Simulation summary

According to r²SCAN, BaSrCu2S2F2 (P4mm) has a mean on site force constant (Ba) of 112 N/m, a mean on site force constant (Sr) of 105 N/m, a mean on site force constant (Cu) of 32 N/m, a mean on site force constant (S) of 94 N/m and a mean on site force constant (F) of 77 N/m.